LDA run on Sn2HfGeO8 (Cmm2, #35) finished: unit cell volume = 269.5 Å³, number of formula units Z = 2
PET-OMAD-S (machine-learned potential) run on ZrHfC2 (P4/mmm, #123) finished: unit cell volume = 49.95 Å³, number of formula units Z = 1
r2SCAN run on W2NbCN2 (Cm, #8) finished: unit cell volume = 125.5 Å³, number of atoms in the cell = 12, volume per atom = 10.46 Å³
r²SCAN+D3(BJ) run on YScO3 (Pnma) finished: unit cell volume = 242.7 Å³, number of formula units Z = 4
r²SCAN+rVV10 run on In2V2Te5 (P63/mmc) finished: unit cell volume (Z = 2) = 548.3 Å³
r2SCAN run on InNaN (P6_3/mmc, #194) finished: unit cell volume (12 atoms) = 233.5 Å³
PBE run on magnesium fluoride (MgF2) (P6_3/mmc, #194) finished: unit cell volume (Z = 6) = 623.9 Å³
rSCAN run on CuPd2Mg3 (P4/mmm, #123) finished: unit cell volume = 92.86 Å³, number of formula units Z = 1, volume per atom = 15.48 Å³
r²SCAN+rVV10 run on Bi4Te5S (R-3m, #166) finished: unit cell volume (hexagonal axes) = 1008 Å³, number of formula units Z = 3
LDA run on YHTeSe (Pm, #6) finished: unit cell volume (8 atoms) = 200.7 Å³, volume per atom = 25.08 Å³
r²SCAN+rVV10 run on CaO2 (I4/mmm) finished: unit cell volume (Z = 2) = 70.68 Å³
r²SCAN+rVV10 run on ScNiBa2SbO3 (P4/nmm, #129) finished: unit cell volume (Z = 2) = 295.5 Å³
r2SCAN run on Al3Be17Co4 (P-43m, #215) finished: unit cell volume = 205.2 Å³, number of formula units Z = 1, volume per atom = 8.550 Å³
PBEsol run on Ga3InO6 (Cm, #8) finished: unit cell volume = 233.0 Å³, number of formula units Z = 2
HSEsol run on barium metatantalate (BaTa2O6) (P-31m, #162) finished: unit cell volume (Z = 1) = 137.5 Å³, volume per atom = 15.28 Å³
BEEF-vdW run on GaAlIn2Se4 (I-42m, #121) finished: unit cell volume = 441.8 Å³, number of atoms in the cell = 16, volume per atom = 27.62 Å³
r2SCAN run on Zn2NiCo2Se5 (C2221) finished: unit cell volume = 859.6 Å³, number of atoms in the cell = 40, volume per atom = 21.49 Å³
PET-OMat-S (machine-learned potential) run on Al3CuCo2 (Cmmm, #65) finished: unit cell volume (Z = 2) = 145.8 Å³
r2SCAN run on Cd2SSe (R3m, #160) finished: unit cell volume (hexagonal axes, 12 atoms) = 325.7 Å³
HSE12s run on La4CuIn3 (Pmm2) finished: unit cell volume = 252.9 Å³, number of formula units Z = 1
r2SCAN run on AgTi2 (I4/mmm, #139) finished: unit cell volume (Z = 2) = 102.5 Å³, volume per atom = 17.09 Å³
SevenNet-l3i5 (machine-learned potential) run on VYLi4O6 (C2, #5) finished: unit cell volume = 237.0 Å³, number of formula units Z = 2, volume per atom = 9.875 Å³
r²SCAN+D3(BJ) run on V2Se5 (P2_1/m, #11) finished: unit cell volume = 321.3 Å³, number of atoms in the cell = 14, volume per atom = 22.95 Å³
r2SCAN run on Hf2Au8Zn (Immm) finished: unit cell volume = 396.5 Å³, number of atoms in the cell = 22